Calculated properties

Compound, Space group, Case, Theory, Remark, Result
pekovite (SrSi2B2O8), -, T = 600 K, r2SCAN, -, intragrain lattice thermal conductivity along a for a grain size of 100 nm 2.4 W/(m K); b-axis lattice thermal conductivity of a single 100 nm grain 3.2 W/(m K); lattice thermal conductivity κL of an individual 100 nm crystallite along the c axis 2.7 W/(m K)
Bi2Te2S, No. 160, T = 300 K, r2SCAN+rVV10, -, intragrain lattice thermal conductivity along a for a grain size of 100 nm 1.2 W/(m K); b-axis lattice thermal conductivity of a single 100 nm grain 1.2 W/(m K); lattice thermal conductivity κL of an individual 100 nm crystallite along the c axis 0.28 W/(m K)
BaSrMnS3, No. 62, T = 300 K, r2SCAN+rVV10, -, intragrain lattice thermal conductivity along a for a grain size of 100 nm 1.7 W/(m K); b-axis lattice thermal conductivity of a single 100 nm grain 2.4 W/(m K); lattice thermal conductivity κL of an individual 100 nm crystallite along the c axis 1.3 W/(m K)
LaInS3, Pnma, at 300 K, r2SCAN, -, intragrain lattice thermal conductivity along a for a grain size of 100 nm 1.2 W/(m K); b-axis lattice thermal conductivity of a single 100 nm grain 1.7 W/(m K); lattice thermal conductivity κL of an individual 100 nm crystallite along the c axis 1.3 W/(m K)
ZrTe5, No. 63, T = 600 K, r2SCAN+rVV10, -, intragrain lattice thermal conductivity along a for a grain size of 100 nm 1.6 W/(m K); b-axis lattice thermal conductivity of a single 100 nm grain 0.24 W/(m K); lattice thermal conductivity κL of an individual 100 nm crystallite along the c axis 0.81 W/(m K)
hexagonal antiperovskite Ba3SbN, -, T = 300 K, r2SCAN+rVV10, -, intragrain lattice thermal conductivity along a for a grain size of 100 nm 0.70 W/(m K); b-axis lattice thermal conductivity of a single 100 nm grain 0.70 W/(m K); lattice thermal conductivity κL of an individual 100 nm crystallite along the c axis 2.4 W/(m K)
TlHoTe2, No. 166, T = 300 K, r2SCAN+rVV10, -, intragrain lattice thermal conductivity along a for a grain size of 100 nm 1.1 W/(m K); b-axis lattice thermal conductivity of a single 100 nm grain 1.1 W/(m K); lattice thermal conductivity κL of an individual 100 nm crystallite along the c axis 0.78 W/(m K)
Ca2MgO3, No. 164, T = 600 K, r2SCAN, -, intragrain lattice thermal conductivity along a for a grain size of 100 nm 4.3 W/(m K); b-axis lattice thermal conductivity of a single 100 nm grain 4.3 W/(m K); lattice thermal conductivity κL of an individual 100 nm crystallite along the c axis 4.7 W/(m K)
Ba3Sc2O5Te, No. 123, T = 300 K, r2SCAN, -, intragrain lattice thermal conductivity along a for a grain size of 100 nm 3.7 W/(m K); b-axis lattice thermal conductivity of a single 100 nm grain 3.7 W/(m K); lattice thermal conductivity κL of an individual 100 nm crystallite along the c axis 1.3 W/(m K)
InZr3F15, No. 167, T = 300 K, r2SCAN, -, intragrain lattice thermal conductivity along a for a grain size of 100 nm 2.2 W/(m K); b-axis lattice thermal conductivity of a single 100 nm grain 2.2 W/(m K); lattice thermal conductivity κL of an individual 100 nm crystallite along the c axis 3.0 W/(m K)
SrB4O7, No. 31, T = 600 K, r2SCAN, -, intragrain lattice thermal conductivity along a for a grain size of 100 nm 4.6 W/(m K); b-axis lattice thermal conductivity of a single 100 nm grain 5.7 W/(m K); lattice thermal conductivity κL of an individual 100 nm crystallite along the c axis 5.8 W/(m K)
Ca2ZnO3, No. 36, T = 600 K, r2SCAN, -, intragrain lattice thermal conductivity along a for a grain size of 100 nm 3.0 W/(m K); b-axis lattice thermal conductivity of a single 100 nm grain 3.3 W/(m K); lattice thermal conductivity κL of an individual 100 nm crystallite along the c axis 6.5 W/(m K)
iridarsenite (IrAs2), -, T = 600 K, r2SCAN, -, intragrain lattice thermal conductivity along a for a grain size of 100 nm 7.4 W/(m K); b-axis lattice thermal conductivity of a single 100 nm grain 8.5 W/(m K); lattice thermal conductivity κL of an individual 100 nm crystallite along the c axis 8.2 W/(m K)
HfTi2Ni4Sb4, No. 121, T = 300 K, r2SCAN, -, intragrain lattice thermal conductivity along a for a grain size of 100 nm 4.7 W/(m K); b-axis lattice thermal conductivity of a single 100 nm grain 4.7 W/(m K); lattice thermal conductivity κL of an individual 100 nm crystallite along the c axis 4.5 W/(m K)
ZnSnP2O7, P-1, at 300 K, r2SCAN, -, intragrain lattice thermal conductivity along a for a grain size of 100 nm 1.1 W/(m K); b-axis lattice thermal conductivity of a single 100 nm grain 1.6 W/(m K); lattice thermal conductivity κL of an individual 100 nm crystallite along the c axis 1.0 W/(m K)
LaCrIrO6, No. 163, T = 300 K, r2SCAN+U, -, intragrain lattice thermal conductivity along a for a grain size of 100 nm 3.7 W/(m K); b-axis lattice thermal conductivity of a single 100 nm grain 3.7 W/(m K); lattice thermal conductivity κL of an individual 100 nm crystallite along the c axis 3.1 W/(m K)
Zr3O3N2, No. 36, T = 300 K, r2SCAN, -, intragrain lattice thermal conductivity along a for a grain size of 100 nm 7.1 W/(m K); b-axis lattice thermal conductivity of a single 100 nm grain 4.6 W/(m K); lattice thermal conductivity κL of an individual 100 nm crystallite along the c axis 6.1 W/(m K)
GaSnMoO6, P42nm, at 600 K, r2SCAN+U, -, intragrain lattice thermal conductivity along a for a grain size of 100 nm 5.0 W/(m K); b-axis lattice thermal conductivity of a single 100 nm grain 5.0 W/(m K); lattice thermal conductivity κL of an individual 100 nm crystallite along the c axis 5.6 W/(m K)
ZnBeTe2, P-4m2, at 300 K, r2SCAN+rVV10, -, intragrain lattice thermal conductivity along a for a grain size of 100 nm 10 W/(m K); b-axis lattice thermal conductivity of a single 100 nm grain 10 W/(m K); lattice thermal conductivity κL of an individual 100 nm crystallite along the c axis 7.4 W/(m K)
GaRuSbO6, No. 102, T = 300 K, r2SCAN, -, intragrain lattice thermal conductivity along a for a grain size of 100 nm 14 W/(m K); b-axis lattice thermal conductivity of a single 100 nm grain 14 W/(m K); lattice thermal conductivity κL of an individual 100 nm crystallite along the c axis 17 W/(m K)
MgNiFe4O8, No. 12, T = 600 K, r2SCAN+U, -, intragrain lattice thermal conductivity along a for a grain size of 100 nm 6.4 W/(m K); b-axis lattice thermal conductivity of a single 100 nm grain 7.1 W/(m K); lattice thermal conductivity κL of an individual 100 nm crystallite along the c axis 6.4 W/(m K)
SrMg5Bi4, P-3m1, at 300 K, r2SCAN+rVV10, -, intragrain lattice thermal conductivity along a for a grain size of 100 nm 1.1 W/(m K); b-axis lattice thermal conductivity of a single 100 nm grain 1.1 W/(m K); lattice thermal conductivity κL of an individual 100 nm crystallite along the c axis 0.85 W/(m K)
Cs2Pd3Se4, No. 69, T = 300 K, r2SCAN+rVV10, -, intragrain lattice thermal conductivity along a for a grain size of 100 nm 2.2 W/(m K); b-axis lattice thermal conductivity of a single 100 nm grain 2.1 W/(m K); lattice thermal conductivity κL of an individual 100 nm crystallite along the c axis 0.37 W/(m K)
MgZnTeSe, No. 160, T = 300 K, r2SCAN+rVV10, -, intragrain lattice thermal conductivity along a for a grain size of 100 nm 7.5 W/(m K); b-axis lattice thermal conductivity of a single 100 nm grain 7.5 W/(m K); lattice thermal conductivity κL of an individual 100 nm crystallite along the c axis 4.6 W/(m K)
AgAsSeO6, P312, at 600 K, r2SCAN, -, intragrain lattice thermal conductivity along a for a grain size of 100 nm 3.9 W/(m K); b-axis lattice thermal conductivity of a single 100 nm grain 3.9 W/(m K); lattice thermal conductivity κL of an individual 100 nm crystallite along the c axis 0.72 W/(m K)
MgMnGe2O6, No. 15, T = 600 K, r2SCAN+U, -, intragrain lattice thermal conductivity along a for a grain size of 100 nm 2.8 W/(m K); b-axis lattice thermal conductivity of a single 100 nm grain 2.3 W/(m K); lattice thermal conductivity κL of an individual 100 nm crystallite along the c axis 3.9 W/(m K)
Ba2Zn2Ga2Cr7Sn2O22, No. 164, T = 600 K, r2SCAN+U, "metallic, and in good metals electrons carry most of the heat; the lattice part leaves out scattering by electrons, so may be too high", intragrain lattice thermal conductivity along a for a grain size of 100 nm 3.1 W/(m K); b-axis lattice thermal conductivity of a single 100 nm grain 3.1 W/(m K); lattice thermal conductivity κL of an individual 100 nm crystallite along the c axis 1.3 W/(m K)
In6TeO12, No. 148, T = 300 K, r2SCAN, -, intragrain lattice thermal conductivity along a for a grain size of 100 nm 2.8 W/(m K); b-axis lattice thermal conductivity of a single 100 nm grain 2.8 W/(m K); lattice thermal conductivity κL of an individual 100 nm crystallite along the c axis 3.8 W/(m K)
ZrMoO4, No. 12, T = 300 K, r2SCAN+U, -, intragrain lattice thermal conductivity along a for a grain size of 100 nm 9.9 W/(m K); b-axis lattice thermal conductivity of a single 100 nm grain 10 W/(m K); lattice thermal conductivity κL of an individual 100 nm crystallite along the c axis 18 W/(m K)
MgZn4S5, No. 156, T = 300 K, r2SCAN, -, intragrain lattice thermal conductivity along a for a grain size of 100 nm 9.1 W/(m K); b-axis lattice thermal conductivity of a single 100 nm grain 9.1 W/(m K); lattice thermal conductivity κL of an individual 100 nm crystallite along the c axis 3.7 W/(m K)
La4N2Te2Se, C2/m, at 600 K, r2SCAN+rVV10, -, intragrain lattice thermal conductivity along a for a grain size of 100 nm 0.99 W/(m K); b-axis lattice thermal conductivity of a single 100 nm grain 2.0 W/(m K); lattice thermal conductivity κL of an individual 100 nm crystallite along the c axis 0.80 W/(m K)
BaB2S3O13, No. 62, T = 300 K, r2SCAN, -, intragrain lattice thermal conductivity along a for a grain size of 100 nm 1.1 W/(m K)